Calculated properties

Crystal  Symmetry  Case  Method  Remark  ΔE_sub [eV]
Sb₈Te₃  C2/m  point defect S_Te (6-fold site), 1 in 9  r2SCAN meta-GGA  doubtful: it includes the strain energy of another functional's geometry  0.0
scandium nitride (Sc₃N₂)  P3̄m1  point defect P_N, 1 in 14  r2SCAN meta-GGA  -  2.5
titanium cobalt germanide (TiCoGe)  Pnma  point defect Al_Ge, 1 in 8  HSE06 hybrid DFT  -  0.6
iron nickel tin oxide (FeNiSnO₄)  Imma  point defect Cu_Fe, 1 in 4  optPBE-vdW  doubtful: it includes the strain energy of another functional's geometry  0.1
Mn-Fe-Ir-Al compound MnFeIrAl  R3m  point defect Zn_Fe, 1 in 8  MACE-MPA-0 (machine-learned potential)  -  0.2
VPt2Pd6  Fmmm  Cu substituting for Pt, 1 in 6  HSE06 hybrid DFT  -  -0.2
2H delafossite CuAlO₂  -  point defect In_Al, 1 in 18  HSE06 hybrid DFT  -  5.0
LaLuCu₂O₂Se₂  P4mm  point defect As_Se (site 2 of 2), 1 in 8  HSE06 hybrid DFT  doubtful: it includes the strain energy of another functional's geometry  1.7
Sc-Zn-Al compound Sc₂ZnAl₃  R3̄m  point defect Hf_Sc, 1 in 8  GGA-PBEsol  -  0.2
hexagonal GeSb₄Te₇  -  point defect Nb_Sb (site 2 of 2), 1 in 16  rVV10  -  0.4
In₃N₂P  P1  point defect S_N (site 2 of 4), 1 in 16  DFT-LDA  doubtful: it includes the strain energy of another functional's geometry  -0.7
wurtz-stannite Ag₂CdSiS₄  -  point defect Hf_Cd, 1 in 4  r²SCAN+D3(BJ)  doubtful: it includes the strain energy of another functional's geometry  0.8